Computed values

formula	symmetry	functional	mean interband ε2 from 800 to 2500 nm
PtScSi2	Pnma	DFT (r2SCAN)	24
SnInPtCa	Cmc2_1	DFT (r2SCAN)	27
RuZr2Ge2	C2/m	DFT (r2SCAN)	31
Au2MgSb	P4/mmm	DFT (r2SCAN)	23
La2Ru2Zn3	C2/m	DFT (r2SCAN)	37
PbCuSm	P6_3mc	DFT (r2SCAN)	16
Co3Y2P4	P-4m2	DFT (r2SCAN)	27
SrPtGe	I41md	DFT (r2SCAN)	40
Mg3RuPd2In3	P-62m	DFT (r2SCAN)	51
InZnAg2Mg	P3m1	DFT (r2SCAN)	12
Au15Pd2Sr2	R-3m	DFT (r2SCAN)	24
Ti3Hf2Sc	P-62m	DFT (r2SCAN)	38
AgIr3Sc4	R-3m	DFT (r2SCAN)	40
Ti4IrAg	P4/mmm	DFT (r2SCAN)	40
GaY8P3Te4	R-3m	r2SCAN+rVV10	9.6
Cu2BaSb4	Fddd	r2SCAN+rVV10	15
Rh5Mo3	Amm2	DFT (r2SCAN)	73
InY2Ge	P2_1/m	DFT (r2SCAN)	18
Ir4La2Sb3As	P-4m2	DFT (r2SCAN)	23
Al2Zr5Te2	Cmce	DFT (r2SCAN)	35
MoPd3Cu2	P4/mmm	DFT (r2SCAN)	48
GaZnBa	P-1	DFT (r2SCAN)	20
Rh3MnV2	Cmmm	DFT (r2SCAN)	46
Cu7Ca3Si4	C2/m	DFT (r2SCAN)	24
Ir3HfSc2Ge3	Amm2	DFT (r2SCAN)	18
Al10Ir2La	Cmcm	DFT (r2SCAN)	41
GaZn2SrSi	I4mm	DFT (r2SCAN)	15
GaPd5Mg4	P4/mmm	DFT (r2SCAN)	20
SnGaRh4Mg2	P4/mmm	DFT (r2SCAN)	22
HfRhAl	Pnma	DFT (r2SCAN)	35
La2Pt4Sb3As	P-4m2	DFT (r2SCAN)	32
PtDyAs	P6_3/mmc	DFT (r2SCAN)	23